First-principles data

BiPbTlCl6 (P-31c, no. 163) was studied in r2SCAN+rVV10, where its formation enthalpy equals -1.3 eV per atom.
AuYLa2 (P4mm, no. 99) was studied in r2SCAN, where its modulus of the Y atomic spin moment with SO coupling equals 0.21 Bohr magnetons.
Within r2SCAN with HSE06 band edges, a Mg dopant on a Ga site in α-gallium nitride (at the allowed chemical potentials that minimize its formation energy) is found to have a formation energy (EF = Eg/2) of 0.82 eV.
C2I4O2Pt2 (C2/c, no. 15) (under biaxial strain of -2.25% in the (001) plane) was studied in rVV10, where its calculated minimum vertical band gap equals 1.418 eV.
A defect pair of a Hf dopant on a La site and a N dopant on an O site in hexagonal lanthanum oxide (P-3m1, no. 164) was studied in PBE0 (remark: a level of Hf_La–N_O(-1) may be missing), where its (0/-) acceptor level above the valence band equals 5.29 eV.
CaThI4Br2 (C2) was studied in PET-MAD-S 1.6+D3(BJ) (machine-learned potential), where its Hill shear modulus equals 7.39 GPa, its E_Hill equals 18.49 GPa, its maximum zone-centre phonon frequency ω_max of the modelled cell equals 206.3 cm-1, its mixing energy relative to CaThI6 and CaThBr6 in the C2/m structure equals 7.148 meV atom⁻¹ and its Hill-averaged Poisson ratio equals 0.252.
Within r2SCAN+rVV10, defect chalcopyrite cadmium aluminum selenide (I-4, no. 82) is found to have a formation enthalpy of -1.0 eV per atom.
bismuth tungstate (Aea2, no. 41) (uniaxial strain ∥ [010]: -2.25%, transverse dimensions constant) was studied in PBEsol (remark: doubtful: two programs disagree under PBEsol), where its calculated band gap Eg equals 1.9 eV.
Within r2SCAN, Na2Cd2OsO6 (C2/m) is found to have a me* of 0.75 mₑ.
Within r2SCAN+rVV10, Ca2Ba2P2Se (I4/mmm, no. 139) is found to have an in-plane (ab) hole effective mass of 1.9 mₑ and an effective hole mass along the crystallographic c axis of 0.31 mₑ.
Bi2AgK2Rb3 (R-3m, no. 166) was studied in r2SCAN+SOC, where its formation enthalpy equals -0.5 eV per atom.
Within r2SCAN, Sn2Ga3PtY3 (P-62m, no. 189) is found to have an EFG Vzz (Sn) of -20.4 ×10²¹ V/m² and an EFG asymmetry parameter η at the Sn site of 0.00.